compound	space group	functional	remark	bulk over shear modulus	longitudinal sound speed [km/s]	transverse sound speed [km/s]	mean sound speed [km/s]	Debye temperature [K]	minimum lattice thermal conductivity [W/(m K)]
AgInGeSe$_4$	I$\bar{4}$	r2SCAN+rVV10	-	2.03	3.32	1.81	2.02	203	0.44
La$_4$YN$_5$	I4	r2SCAN meta-GGA	-	2.30	5.44	2.85	3.19	363	0.90
VRu3P2	Pmc21	r2SCAN meta-GGA	metallic, and in good metals electrons carry most of the heat	2.17	6.67	3.57	3.98	503	1.4
Fe$_4$GeO$_8$	C2/m	r2SCAN+U	-	2.50	7.28	3.72	4.17	551	1.6
Cu$_2$MgSe$_2$	R$\bar{3}$m	r2SCAN meta-GGA	-	2.42	4.53	2.34	2.62	298	0.75
Mn3Cr3O8	C2/m	r2SCAN+U	-	3.01	7.29	3.50	3.93	529	1.6
K3NS2O6·H2O	P-1	r2SCAN meta-GGA	-	2.10	4.28	2.31	2.58	319	0.86
BaLaRh$_2$In$_4$	Amm2	r2SCAN meta-GGA	metallic, and in good metals electrons carry most of the heat	2.40	3.49	1.81	2.02	208	0.47
SnGeS$_3$	P2$_1$/c	r2SCAN+rVV10	-	1.23	3.20	2.00	2.20	225	0.47
Ba8Sr2Ag	C2/m	r2SCAN meta-GGA	metallic, and in good metals electrons carry most of the heat	1.68	2.24	1.29	1.43	108	0.17
Sr$_2$MgSbAs	Cmc2$_1$	r2SCAN+rVV10	-	1.59	4.20	2.46	2.73	258	0.51
C$_9$H$_{12}$N$_2$O$_2$S	P2$_1$	r2SCAN+rVV10	-	1.88	3.83	2.14	2.38	339	1.0